Ni3Pb (P63/mmc) by PBEsol+DMFT => electronic heat capacity coefficient γ 8.268 mJ/(mol K²)
ZrSiNbN3 (#156) by PBEsol+DMFT => electronic heat capacity coefficient γ 4.236 mJ/(mol K²)
ZrNiAuAl (P-3m1) by PBEsol+DMFT => electronic heat capacity coefficient γ 5.736 mJ/(mol K²)
chi-Co3W, under biaxial strain of +1.6% in the (10-10) plane by PBEsol+DMFT => electronic heat capacity coefficient γ 18.924 mJ/(mol K²)
Co4Mg3Ge (P4/mmm), at 10 GPa by PBEsol+DMFT => electronic heat capacity coefficient γ 23.944 mJ/(mol K²)
CuCo3Nb2 (#166) by PBEsol+DMFT => electronic heat capacity coefficient γ 22.104 mJ/(mol K²)
Co2MnCrZr2 (#63), under biaxial strain of +1.5% in the (100) plane by PBEsol+DMFT => electronic heat capacity coefficient γ 46.860 mJ/(mol K²)
Rh2FeS4 (#2) by PBEsol+DMFT => electronic heat capacity coefficient γ 21.385 mJ/(mol K²)
Nb2AgC (R-3m) by PBEsol+DMFT => electronic heat capacity coefficient γ 4.800 mJ/(mol K²)
NbPt3Se2Te6 (#156) by PBEsol+DMFT => electronic heat capacity coefficient γ 20.20 mJ/(mol K²)
In4Cu2Fe (#69) by PBEsol+DMFT => electronic heat capacity coefficient γ 54.803 mJ/(mol K²)
IrRu3 (#194) by PBEsol+DMFT => electronic heat capacity coefficient γ 8.392 mJ/(mol K²)
Ti6C2O (#136) by PBEsol+DMFT => electronic heat capacity coefficient γ 12.672 mJ/(mol K²)
NbHf2Se3Te3 (#156), under biaxial strain of -2% in the (0001) plane by PBEsol+DMFT => electronic heat capacity coefficient γ 11.808 mJ/(mol K²)
Al3Ru3W2 (#187) by PBEsol+DMFT => electronic heat capacity coefficient γ 14.296 mJ/(mol K²)
CoPt3Al2 (Cm) by PBEsol+DMFT => electronic heat capacity coefficient γ 14.778 mJ/(mol K²)
Cu3AlPt2TaTi (#25) by PBEsol+DMFT => electronic heat capacity coefficient γ 13.392 mJ/(mol K²)
W5Mn3 (I4/mmm), on the lattice of Fe5Mn3 by PBEsol+DMFT => electronic heat capacity coefficient γ 16.248 mJ/(mol K²)
Mo2WVSi8 (#47) by PBEsol+DMFT => electronic heat capacity coefficient γ 10.14 mJ/(mol K²)
Al6CoCu4Fe (#38) by PBEsol+DMFT => electronic heat capacity coefficient γ 18.54 mJ/(mol K²)
Zn2PdCo (#123), (110) slab, 4.1 Å thick by PBEsol+DMFT => electronic heat capacity coefficient γ 47.84 mJ/(mol K²)
δ-Al3Ni2 (P-3m1) by PBEsol+DMFT => electronic heat capacity coefficient γ 3.360 mJ/(mol K²)
Pd2Ti3 (#123), (110) slab, 4.0 Å thick by PBEsol+DMFT => electronic heat capacity coefficient γ 47.460 mJ/(mol K²)
NiPtBa2S6 (#225) by PBEsol+DMFT => electronic heat capacity coefficient γ 28.10 mJ/(mol K²)
VZrTaN3 (#143), in the unit cell of TaNbVN3 by PBEsol+DMFT => electronic heat capacity coefficient γ 4.608 mJ/(mol K²)
InNb2 (#139) by PBEsol+DMFT => electronic heat capacity coefficient γ 6.222 mJ/(mol K²)
CuNi2Ir3 (#99) by PBEsol+DMFT => electronic heat capacity coefficient γ 24.672 mJ/(mol K²)
Ru3Ta (#221) by PBEsol+DMFT => electronic heat capacity coefficient γ 11.612 mJ/(mol K²)
TiAg (Imma) by PBEsol+DMFT => electronic heat capacity coefficient γ 11.566 mJ/(mol K²)
Cu3Ni12Co (#123) by PBEsol+DMFT => electronic heat capacity coefficient γ 261.9 mJ/(mol K²)
CoPt2Cu5 (I4/mmm) by PBEsol+DMFT => electronic heat capacity coefficient γ 53.008 mJ/(mol K²)
Cr6O (#162) by PBEsol+DMFT => electronic heat capacity coefficient γ 25.200 mJ/(mol K²)